Calculated properties

compound, space group, theory, result
In3PAs2, Pm, r2SCAN+D4, cell volume 327.1 Å³; number of formula units Z 2; volume per atom 27.26 Å³
ReMn3Sr4Si4, I-42m, r²SCAN, volume of the unit cell 612.7 Å³; number of atoms in the cell 24
HgNa4Sb2, R-3m, LDA, "conventional cell volume (hexagonal axes, 21 atoms) 657.4 Å³; volume per atom 31.31 Å³"
Ni5PdCoMn, P4/mmm, PET-OMat-S (machine-learned potential), volume of the conventional unit cell (Z = 1) 94.02 Å³; volume per atom 11.75 Å³
Cu2Al, P-3m1, PBEsol+D3, unit cell volume (Z = 2) 71.15 Å³; volume per atom 11.86 Å³
Rb2TeO2F4, C2/m, r²SCAN, cell volume (Z = 2) 304.2 Å³
BiZrSc, P4/nmm, N12, volume of the unit cell (Z = 2) 142.1 Å³; volume per atom 23.68 Å³
GeSi3O, P3, r²SCAN, cell volume 833.0 Å³; number of formula units Z 9; volume per atom 18.51 Å³
ordered Si0.5Sn0.5, P-6m2, LDA, unit-cell volume 106.4 Å³; number of atoms in the cell 4
Ga2InAsSb2, P3m1, SevenNet-0 (machine-learned potential), volume of the unit cell 179.9 Å³; number of atoms in the cell 6; volume per atom 29.98 Å³
GaCaN, P4/nmm, GGA-PBEsol, unit cell volume (6 atoms) 93.14 Å³
W2HgS4, P-6m2, r2SCAN+rVV10, unit-cell volume 317.8 Å³; number of formula units Z 2
normal spinel copper(II) gallate, -, GGA-PBE, unit cell volume (56 atoms) 601.9 Å³; volume per atom 10.75 Å³
NbPbAsO6, P312, r²SCAN, conventional cell volume (9 atoms) 123.2 Å³
cubic spinel cadmium chromite, -, LDA, volume of the unit cell (Z = 8) 604.2 Å³
InSbGeTe4, R3m, rVV10, "unit cell volume (hexagonal axes, Z = 3) 668.4 Å³"
ReMoScC3, P63mc, r²SCAN, unit cell volume (12 atoms) 127.1 Å³; volume per atom 10.59 Å³
NiAs-type CuSn, P63/mmc, r²SCAN, unit-cell volume 74.34 Å³; number of atoms in the cell 4; volume per atom 18.59 Å³
ordered In0.25Al0.75P0.5As0.5, R3m, r2SCAN-L, "unit-cell volume (hexagonal axes, 24 atoms) 548.7 Å³; volume per atom 22.86 Å³"
GaInPd2, P4/mmm, GGA-PBEsol, unit cell volume 63.04 Å³; number of formula units Z 1
ordered Mg0.25Zn0.75Pt, I4/mmm, SOGGA, unit cell volume (16 atoms) 226.0 Å³
indium monotelluride, R3m, PBE+D3(BJ), "unit cell volume (hexagonal axes, 12 atoms) 417.1 Å³"
NbTaCN, Imm2, SevenNet-l3i5 (machine-learned potential), unit cell volume 182.3 Å³; number of formula units Z 4
Y2Se3, C2/m, r2SCAN+rVV10, conventional cell volume 569.0 Å³; number of formula units Z 4